Computed values

Within r2SCAN+rVV10, Ta6W5Al in Immm, no. 71 is found to have a unit cell volume (24 atoms) of 400.2 Å³ and a volume per atom of 16.68 Å³.

Within r2SCAN+rVV10, C4H6N4O in P2_1/c, no. 14 is found to have a cell volume of 553.2 Å³ and a number of atoms in the cell of 60.

Within r2SCAN+rVV10, Sr2ThSi2O8 in R-3m is found to have a cell volume (hexagonal axes) of 489.8 Å³ and a number of atoms in the cell of 39.

Within HSE06 hybrid DFT, Ba3As2P4N8O6 in P-1, no. 2 is found to have a volume of the conventional unit cell of 316.5 Å³, a number of atoms in the cell of 23 and a volume per atom of 13.76 Å³.

Tb4N2Te3 in Pnna was studied in r2SCAN+rVV10, where its unit-cell volume (36 atoms) equals 930.2 Å³.

Within r2SCAN+rVV10, MgGa2As2Te2S2 in P-3m1, no. 164 is found to have a unit cell volume (Z = 1) of 226.3 Å³ and a volume per atom of 25.14 Å³.

Ti5Ga2Sb in I4/mcm was studied in r2SCAN meta-GGA, where its unit cell volume (Z = 4) equals 550.4 Å³.

MgMo3B8 in C2/m, no. 12 was studied in r2SCAN meta-GGA, where its cell volume V equals 211.4 Å³, its number of atoms in the cell equals 24 and its volume per atom equals 8.810 Å³.

Within r2SCAN meta-GGA, FeRh5Pt6 in Immm is found to have a unit cell volume of 346.8 Å³ and a number of formula units Z of 2.

ZrNbMo2Si2 in Pmn2_1, no. 31 was studied in PET-MAD-S 1.6 (machine-learned potential), where its unit cell volume equals 194.3 Å³ and its number of atoms in the cell equals 12.

Within r2SCAN meta-GGA, TaAu2 in P6/mmm, no. 191 is found to have a volume of the conventional unit cell of 51.41 Å³ and a number of atoms in the cell of 3.

Within r2SCAN+rVV10, RaUO4 in P-1, no. 2 is found to have a unit cell volume of 236.3 Å³, a number of formula units Z of 2 and a volume per atom of 19.69 Å³.

BaHfO2 in R3m, no. 160 was studied in SevenNet-0 (machine-learned potential), where its cell volume V (hexagonal axes, 12 atoms) equals 246.1 Å³.

LiNiPO4 in R-3, no. 148 was studied in DFT (PBE), where its volume of the unit cell (hexagonal axes, 42 atoms) equals 473.7 Å³.

Within DFT (PBEsol), Ge3Si6C in R3m, no. 160 is found to have a unit cell volume (hexagonal axes, 30 atoms) of 563.1 Å³.

bismuthinite (Bi2S3) in Pnma was studied in DFT (PBEsol), where its cell volume V (Z = 4) equals 485.2 Å³ and its volume per atom equals 24.26 Å³.